Within r2SCAN meta-GGA, tetragonal Co1 Ga2 Ir2 Mn1 Ti2 [P-4m2] is found to have a volume-specific absorption cross-section σ_abs/V of a small sphere in H₂O (400–700 nm) of 7.9 μm²/μm³ and a volume-specific absorption cross-section σ_abs/V of a small sphere in H₂O (700–1350 nm) of 4.6 μm²/μm³.